Ga3AlRh8Fe2Ag2 (I4/mmm, No. 139) was studied in HSE, where its DOS within ~0.4 eV of E_F equals 0.245 states/eV per atom, its DOS spin polarization near E_F equals -28.96 % and its highest spin magnetic moment among all atomic sites equals 3.685 μB.